Computed values

ScAlTeO6 (P312), temperature: 300 / DFT (r2SCAN) / lattice thermal conductivity κ$_L$ in the c direction at 300 K from the phonon BTE with the r2SCAN functional: 11.83 W/m-K
CdIn$_2$SnP$_4$ (I$\bar{4}$), temperature: 300 / DFT (r2SCAN) / lattice thermal conductivity κ$_L$ in the c direction at 300 K from the phonon BTE with the r2SCAN functional: 25.03 W/m-K
ilmenite-type magnesium metastannate, temperature: 300, grain: 20 / DFT (r2SCAN) / lattice thermal conductivity κ$_L$ in the c direction at 300 K from the phonon BTE with the r2SCAN functional: 13.62 W/m-K; vs measured: MgSnO3 (phase not stated): thermal conductivity 0.0808 W/(cm K) (321.7 K, bulk density 5.18 g/cm3, water absorption 0.26%)
ZnGaAsS (R3m), temperature: 300, grain: 20 / DFT (r2SCAN) / lattice thermal conductivity κ$_L$ in the c direction at 300 K from the phonon BTE with the r2SCAN functional: 19.45 W/m-K
HgAl$_2$SiAs$_4$ (I$\bar{4}$2m), temperature: 300, grain: 50 / r2SCAN+rVV10 / lattice thermal conductivity κ$_L$ in the c direction at 300 K from the phonon BTE with the r2SCAN functional: 7.23 W/m-K / κ$_{lat}$ of a polycrystal with 50 nm grains normalised to the single-crystal value (vdW-corrected r2SCAN, T = 300 K): 40 %
FeBeGe (I4mm), temperature: 300 / DFT (r2SCAN) / lattice thermal conductivity κ$_L$ in the c direction at 300 K from the phonon BTE with the r2SCAN functional: 15.04 W/m-K / increase in κ$_L$ from natural abundance to isotopically pure at 300 K in r2SCAN: 7.3 %
BiCuTeSe (R3m), temperature: 300 / DFT (r2SCAN) / lattice thermal conductivity κ$_L$ in the c direction at 300 K from the phonon BTE with the r2SCAN functional: 1.04 W/m-K
PtSnO$_4$ (P2/m), temperature: 300 / DFT (r2SCAN) / lattice thermal conductivity κ$_L$ in the c direction at 300 K from the phonon BTE with the r2SCAN functional: 6.22 W/m-K